Calculated properties

formula, space group, functional, result
Sr2BiSbO6, R-3, GGA-PBEsol, "unit cell volume (hexagonal axes, Z = 3) 442.9 Å³"
Cs₃TeO₄Cl, P4̄3m, GGA-PBEsol, unit cell volume 264.8 Å³; number of atoms in the cell 9
Cu₂Sc, I4/mmm, "PET-OMATPES (a learned potential that was trained on r²SCAN), at its own relaxed structure and not DFT's", unit cell volume 89.22 Å³; number of atoms in the cell 6
PbZnNa₂O₄, C222₁, MACE-MPA-0+D3(BJ) (machine-learned potential), unit cell volume 507.0 Å³; number of formula units Z 4; volume per atom 15.84 Å³
rhombohedral GeSe, R3m, rev-vdW-DF2, "unit cell volume (hexagonal axes, 6 atoms) 138.6 Å³"
Ni2MnGa, Fm-3m, GGA-PBE, unit cell volume 195.5 Å³; number of formula units Z 4
Mg6YSc3Co4, Cm, GGA-PBEsol, unit cell volume 540.5 Å³; number of formula units Z 2
Y₂CaS₂F₄, I4mm, optB86b-vdW, unit cell volume (18 atoms) 285.7 Å³
Cu₂Ni₇Mn₄Ge₃, R3m, r²SCAN, unit cell volume (hexagonal axes) 576.0 Å³; number of atoms in the cell 48
HfTi2Cr2N5, R3m, GGA-PBEsol, "unit cell volume (hexagonal axes, Z = 3) 282.7 Å³; volume per atom 9.422 Å³"
NbYN₂O, Pmc2₁, GGA-PBEsol, unit cell volume (10 atoms) 128.0 Å³; volume per atom 12.80 Å³
wurtzite aluminum antimonide, -, r²SCAN, unit cell volume (4 atoms) 118.2 Å³; volume per atom 29.55 Å³
BiIn₂Ni₃, P6/mmm, DFT-LDA, unit cell volume (6 atoms) 101.0 Å³; volume per atom 16.83 Å³
PdTa, Pmma, DFT-LDA, unit cell volume (Z = 2) 61.74 Å³
Co₃Nd₃EuGe₈, Pmm2, PBE+U, unit cell volume 297.6 Å³; number of atoms in the cell 15
Sn₂TlNa, C222₁, r²SCAN, unit cell volume 502.1 Å³; number of formula units Z 4
vacancy-ordered double perovskite cesium hexabromoplatinate, -, GGA-PBEsol, unit cell volume 1197 Å³; number of atoms in the cell 36; volume per atom 33.26 Å³
InZnNO, Pmc2₁, PET-OMat-S (machine-learned potential), unit cell volume (8 atoms) 113.9 Å³
NbBa₂O₄, I4/mmm, optB86b-vdW, unit cell volume 226.0 Å³; number of formula units Z 2
yellow-phase CsSnI3, Pnma, r²SCAN+D4, unit cell volume (Z = 4) 889.0 Å³
AlPtLaO₆, P312, BLYP, unit cell volume (9 atoms) 124.0 Å³; volume per atom 13.78 Å³
BaAg3Zn, P63/mmc, r²SCAN, unit cell volume (Z = 2) 236.6 Å³
TaSc₃O, Pm3̄m, GGA-PBEsol, unit cell volume 83.50 Å³; number of atoms in the cell 5; volume per atom 16.70 Å³
ZrSiO4, P-6m2, PET-OMat-S (machine-learned potential), unit cell volume 284.6 Å³; number of atoms in the cell 12